Simulation summary

## Zr₂B in R3̄m
DFT-LDA results
unit cell volume (hexagonal axes): 289.9 Å³
number of formula units Z: 6